Simulation summary

Crystal  Symmetry  Case  Method  Remark  Result
HfV<sub>2</sub>N  P4/nmm  -  DFT-PBEsol  -  density of states N(E) averaged over approximately E<sub>F</sub> ± 0.2 eV 0.833 states/eV per atom
TeSe  P1  p-type transport  r2SCAN + SOC  The undoped crystal's own electrons and holes change the coefficient by 10 μV/K or more up to 10¹⁸ per cm³ at 600 K and up to 10¹⁹ at 900 K, and the second set's often at heavier doping and lower temperature too. Those values hang on the gap, and on giving electrons and holes the same relaxation time. r2SCAN usually makes a gap too narrow. HSE06 gives these bands a gap of 0.86 eV  (S²σ/τ)_max at T = 300 K subject to abs(S) ≥ 100 μV/K 27 ×10¹⁰ W/(m K² s)
ScZr<sub>6</sub>Co<sub>2</sub>  Immm  neutral Co vacancy (V<sub>Co</sub>), Wyckoff position 4j (0.5, 0, 0.12), Co-rich limit  DFT (r2SCAN)  -  formation energy without structural relaxation 1.33 eV; change in net magnetisation 0.0 μB
a-Hf<sub>0.6</sub>Y<sub>0.4</sub>O<sub>1.8</sub>/Si insulator-semiconductor interface  -  -  dielectric-dependent PBE0  a learned potential made the glass; this method failed its lab check  computed insulator band gap 6.223 eV
V<sub>2</sub>MoGe<sub>2</sub>  P4/mbm  biaxial ε<sub>∥</sub> = +1%, (110) plane  hybrid DFT (HSE06)  -  density of states N(E) averaged over approximately E<sub>F</sub> ± 0.2 eV 0.535 states/eV per atom; strain energy per atom 3.109 meV per atom; mean in-plane stress σ<sub>∥</sub> (positive = tensile) 3.426 GPa
K2USe3  C2/m, #12  -  r2SCAN+rVV10  -  saturation magnetization 0.13 T; spin polarization P at the Fermi energy 100 %
BaTa<sub>6</sub>O<sub>16</sub>  Amm2  -  hybrid DFT (HSE06)  -  computed minimum direct band gap 4.49 eV; crystallographic density D<sub>x</sub> 8.17 g/cm³; energy above the convex hull of competing phases 7 meV per atom
RhIrIn<sub>2</sub>  Pmmm  -  DFT (r2SCAN)  -  reflectivity for light of wavelength 450 nm 44 %; reflectivity for light of wavelength 550 nm 47 %; reflectivity for light of wavelength 633 nm 50 %; reflectivity for light of wavelength 650 nm 51 %
Bi2Te3-type In<sub>2</sub>Te<sub>3</sub>  R-3m  Hg on the In site (Hg<sub>In</sub>), substitution level 1/14  DFT (LDA)  -  density of states N(E) averaged over approximately E<sub>F</sub> ± 0.4 eV 0.443 states/eV per atom
P6<sub>3</sub>/mmc Cr<sub>2</sub>AlC(10-10)/C2/m BaBiO<sub>3</sub>(010)  -  -  r2SCAN+rVV10  -  minimum interfacial distance 1.62 angstrom; interface dipole -0.160 eV
CaZn5Al7  Imm2  -  DFT (r2SCAN)  -  avg. Bader charge (Ca) 1.32 e; avg. Bader charge (Zn) -0.66 e; avg. Bader charge (Al) 0.28 e
KSb<sub>2</sub>  C2/m  -  r2SCAN+rVV10  -  bulk/shear modulus ratio 1.75; longitudinal speed of sound 2.93 km s⁻¹; shear sound velocity 1.67 km s⁻¹; Debye-averaged speed of sound 1.86 km s⁻¹; characteristic Debye temperature Θ 169 K; minimal lattice thermal conductivity (k<sub>min</sub>) 0.33 W m⁻¹ K⁻¹
Au2HgSiS3Se  Cm  -  DFT (LDA)  doubtful: the gap is so narrow that the bands may be inverted  conduction-band effective mass 0.27 m_e
C9H24Ga2N2  P2/c  -  r2SCAN+rVV10 shifted to the HSE06 gap  -  direct absorption onset at α = 1 μm⁻¹ 6.18 eV; computed absorption onset energy minus bandgap 0.06 eV; direct absorption onset at α = 10 μm⁻¹ 6.84 eV; α<sub>dir</sub>(589 nm) 0.00 per μm; limiting efficiency of a 0.5-micrometre-thick solar cell based on the direct absorption spectrum 0.0 %
Ni<sub>8</sub>IrS<sub>8</sub>  Fm-3m  -  DFT (r2SCAN)  -  small-sphere absorption in water over the 400–700 nm range 21 μm²/μm³; small-sphere absorption in water over the 700–1350 nm range 7.1 μm²/μm³
MgScMoO<sub>4</sub>  Imma  -  r2SCAN+U  -  phonon free energy F<sub>ph</sub>(50 K) 70 meV per atom; phonon free energy F<sub>ph</sub>(100 K) 69 meV per atom; phonon free energy F<sub>ph</sub>(200 K) 62 meV per atom; phonon free energy F<sub>ph</sub>(298 K) 49 meV per atom; phonon free energy F<sub>ph</sub>(600 K) -27 meV per atom; phonon free energy F<sub>ph</sub>(1000 K) -184 meV per atom